Simulation summary

Compound & Symmetry & Functional & Remark & Mean distance from the Mn site to its 11 nearest neighbours [Å] \\
\hline
CoNi3Mn2 & P2/m, no. 10 & PBEsol & not the ground state & 2.475 \\